DFT results

| Compound | Case | Theory | Remark | Result |
|---|---|---|---|---|
| non-crystalline ZrO$_{2}$ | point defect B$_\text{Zr}$, mean over sites, Fermi level at the valence band's top, against α-rhombohedral B and ω-Zr | DFT-r2SCAN | the same calculation in HSE06 failed its lab check; a learned potential made the glass | formation energy E^f[X^q] at q = 0 6.15 eV; formation energy E^f[X^q] at q = -1 6.63 eV |
| non-crystalline SiN$_{1.333}$ | point defect Br$_\text{i}$, averaged over sites, E$_{F}$ = E$_{VBM}$, chemical potential from solid Br$_{2}$ | DFT-r2SCAN | the same calculation in HSE06 failed its lab check in oxides; a learned potential made the glass | formation energy E^f[X^q] at q = +1 2.31 eV; formation energy E^f[X^q] at q = 0 2.84 eV; formation energy E^f[X^q] at q = -1 3.50 eV |
| non-crystalline Si$_{2}$N$_{2}$O | point defect Si$_\text{O}$, site average at E$_{F}$ = E$_{v}$, reservoirs: elemental Si and molecular O$_{2}$ | DFT-r2SCAN | the same calculation in HSE06 failed its lab check in oxides; a learned potential made the glass | formation energy E^f[X^q] at q = +2 5.51 eV; formation energy E^f[X^q] at q = +1 6.50 eV; formation energy E^f[X^q] at q = 0 7.78 eV; formation energy E^f[X^q] at q = -1 10.46 eV; formation energy E^f[X^q] at q = -2 13.37 eV |
| non-crystalline HfO$_{2}$ | point defect Sn$_\text{Hf}$, site-averaged, E$_{F}$ at VBM, referenced to α-Sn (grey) and hcp Hf | DFT-r2SCAN | the same calculation in HSE06 failed its lab check; a learned potential made the glass | formation energy E^f[X^q] at q = +1 5.83 eV; formation energy E^f[X^q] at q = 0 6.05 eV; formation energy E^f[X^q] at q = -1 9.65 eV; formation energy E^f[X^q] at q = -2 12.01 eV |
| non-crystalline La$_{2}$Hf$_{2}$O$_{7}$ | point defect Na$_\text{i}$, site average, Fermi energy at the valence-band edge, relative to body-centred cubic sodium | DFT-r2SCAN | the same calculation in HSE06 failed its lab check; a learned potential made the glass | formation energy E^f[X^q] at q = +1 -3.01 eV; formation energy E^f[X^q] at q = 0 0.71 eV |
| non-crystalline Al$_{2}$O$_{3}$ | point defect Co$_\text{i}$, average over defect sites, E$_{F}$ − E$_{VBM}$ = 0 eV, fcc Co reference | DFT-r2SCAN | the same calculation in HSE06 failed its lab check; a learned potential made the glass | formation energy E^f[X^q] at q = +3 -1.23 eV; formation energy E^f[X^q] at q = +2 -1.73 eV; formation energy E^f[X^q] at q = +1 0.17 eV; formation energy E^f[X^q] at q = 0 3.69 eV |
| amorphous HfSiO4 | Cl on O's site, mean over sites, Fermi level at the valence band's top, against Cl2 molecules and O2 molecules | DFT-r2SCAN | the same calculation in HSE06 failed its lab check; a learned potential made the glass | formation energy E^f[X^q] at q = +1 0.46 eV; formation energy E^f[X^q] at q = 0 4.51 eV; formation energy E^f[X^q] at q = -1 7.31 eV |
| non-crystalline Al$_{2}$HfO$_{5}$ | point defect Nb$_\text{Al}$, site-averaged, E$_{F}$ at the VBM, referenced to bcc Nb and fcc Al | DFT-r2SCAN | the same calculation in HSE06 failed its lab check; a learned potential made the glass | formation energy E^f[X^q] at q = +2 -2.44 eV; formation energy E^f[X^q] at q = +1 0.04 eV; formation energy E^f[X^q] at q = 0 3.36 eV; formation energy E^f[X^q] at q = -1 7.27 eV |
| non-crystalline SrTiO$_{3}$ | point defect Si$_\text{Ti}$, averaged over sites, E$_{F}$ = E$_{VBM}$, μ_Si from elemental Si and μ_Ti from ω-phase Ti | DFT-r2SCAN | the same calculation in HSE06 failed its lab check; a learned potential made the glass | formation energy E^f[X^q] at q = +1 0.65 eV; formation energy E^f[X^q] at q = 0 0.87 eV; formation energy E^f[X^q] at q = -1 4.24 eV; formation energy E^f[X^q] at q = -2 7.81 eV |
| La2O3 | neutral O vacancy (on the site with bonds of La 2.37, La 2.37, La 2.37, La 2.45 Å), hexagonal, charge 0 | CCSD(T) embedded in RPA+ | this method missed its lab check | formation energy with respect to 1/2 O$_{2}$ in the gas phase 7.11 eV |